Computed values

Q: What does DFT-r2SCAN give for NbPd4Au (C2/m)?
A: The λ_dip (reflectance) is 530 nm and the reflectance R(λ_dip) is 58 %.

Task: estimate the r2SCAN+rVV10 result for Er4Sb3 (I-43d).
Answer: λ_dip (reflectance) 560 nm and reflectance R(λ_dip) 32 %

Q: What does r2SCAN+rVV10 give for Y6CTe5 (C2/m)?
A: The λ_dip (reflectance) is 580 nm and the reflectance R(λ_dip) is 19 %.

Task: estimate the DFT-r2SCAN result for CrFeNi (I4mm).
Answer: λ_dip (reflectance) 460 nm and reflectance R(λ_dip) 55 %

Q: What does DFT-r2SCAN give for BaIrSnGe2 (I4mm)?
A: The λ_dip (reflectance) is 390 nm and the reflectance R(λ_dip) is 41 %.

Q: What does DFT-r2SCAN give for Sc4Ni2PdIn (R-3m)?
A: The λ_dip (reflectance) is 400 nm and the reflectance R(λ_dip) is 37 %.

Task: estimate the DFT-r2SCAN result for Ti4ZnInC2 (P-6m2).
Answer: λ_dip (reflectance) 690 nm and reflectance R(λ_dip) 41 %

Q: What does DFT-r2SCAN give for Ca3YS4 (Pmmm)?
A: The λ_dip (reflectance) is 650 nm and the reflectance R(λ_dip) is 2 %.